r²SCAN+rVV10 run on Cs₃BaCa₂Cl₉ in P3̄m1 finished: energy above the convex hull = 45 meV per atom, cohesive energy (E_coh) = 4.05 eV/atom, ρ_calc = 3.03 g/cm³
r²SCAN run on SrAgPoF in P4/nmm finished: energy above the convex hull = 15 meV per atom, cohesive energy (E_coh) = 3.95 eV/atom, ρ_calc = 7.33 g/cm³, E_form (SOC) = -1.969 eV/atom
r²SCAN+rVV10 run on K₃Bi₂InS₆ in C2/m finished: energy above the convex hull = 12 meV per atom, cohesive energy (E_coh) = 3.42 eV/atom, ρ_calc = 4.52 g/cm³, E_form (SOC) = -0.950 eV/atom
r²SCAN run on NaZnP in P4/nmm finished: energy above the convex hull = 21 meV per atom, cohesive energy (E_coh) = 2.51 eV/atom, ρ_calc = 3.55 g/cm³
r²SCAN+rVV10 run on C₂₀H₆F₈N₆O₆ in P1̄ finished: energy above the convex hull = 334 meV per atom, cohesive energy (E_coh) = 5.31 eV/atom, ρ_calc = 1.98 g/cm³
r²SCAN+rVV10 run on Rb2TiPoS2 in Cmcm finished: energy above the convex hull = 0.0 meV per atom, cohesive energy (E_coh) = 3.94 eV/atom, ρ_calc = 4.39 g/cm³, E_form (SOC) = -1.386 eV/atom
r²SCAN+U run on Ac₂ZnCoO₆ in R3̄ finished: energy above the convex hull = 0.0 meV per atom, ρ_calc = 9.25 g/cm³, E_form (SOC) = -2.593 eV/atom
r²SCAN+U run on K3WF8 in Cmc21 finished: energy above the convex hull = 0.0 meV per atom, ρ_calc = 4.11 g/cm³